Calculated properties

r2SCAN+rVV10 gives Ca3Cu [Cmcm] an energy above the hull (EAH) of 30 meV per atom, a cohesion energy of 2.71 eV atom⁻¹ and a crystal density of 2.37 g/cm³. r2SCAN+rVV10 predicts that Li2ThBr6 [P-31m] has an energy above the hull (EAH) of 22 meV per atom, a cohesion energy of 3.90 eV atom⁻¹, a crystal density of 4.58 g/cm³ and a spin-orbit-corrected formation energy per atom of -1.846 eV atom⁻¹. r2SCAN+rVV10 gives C15H16N2 [P-1] an energy above the hull (EAH) of 139 meV per atom, a cohesion energy of 4.97 eV atom⁻¹ and a crystal density of 1.28 g/cm³. DFT-r2SCAN gives CsKCdH4 [Cmcm] an energy above the hull (EAH) of 23 meV per atom, a cohesion energy of 1.93 eV atom⁻¹ and a crystal density of 3.12 g/cm³. r2SCAN+U predicts that Li2Cu3(SeO3)2(SeO4)2 [C2/c] has an energy above the hull (EAH) of 0.0 meV per atom and a crystal density of 4.20 g/cm³. r2SCAN+rVV10 gives C28H20CuN6O8S2 [P-1] an energy above the hull (EAH) of 314 meV per atom, a cohesion energy of 5.15 eV atom⁻¹ and a crystal density of 1.66 g/cm³. DFT-r2SCAN predicts that Sr4ZrTi3O12 [Pmmm] has an energy above the hull (EAH) of 26 meV per atom, a cohesion energy of 6.51 eV atom⁻¹ and a crystal density of 5.16 g/cm³. r2SCAN+rVV10 gives K2Pb2TeSe2 [C2/m] an energy above the hull (EAH) of 127 meV per atom, a cohesion energy of 3.08 eV atom⁻¹, a crystal density of 4.91 g/cm³ and a spin-orbit-corrected formation energy per atom of -0.755 eV atom⁻¹. DFT-r2SCAN gives AlRuF6 [R-3] an energy above the hull (EAH) of 43 meV per atom, a cohesion energy of 4.71 eV atom⁻¹ and a crystal density of 4.40 g/cm³. DFT-r2SCAN predicts that Gd4Si2O7S3 [I41/amd] has an energy above the hull (EAH) of 0.0 meV per atom, a cohesion energy of 6.52 eV atom⁻¹ and a crystal density of 6.19 g/cm³. In experiments on it, the density is 6.21 g/cm³ (calculated from X-ray cell). DFT-r2SCAN predicts that Na2AgRuF8 [Cmmm] has an energy above the hull (EAH) of 14 meV per atom, a cohesion energy of 3.75 eV atom⁻¹ and a crystal density of 3.95 g/cm³. r2SCAN+rVV10 gives K2CaZnBi2 [Ibam] an energy above the hull (EAH) of 29 meV per atom, a cohesion energy of 2.39 eV atom⁻¹, a crystal density of 4.79 g/cm³ and a spin-orbit-corrected formation energy per atom of -0.572 eV atom⁻¹.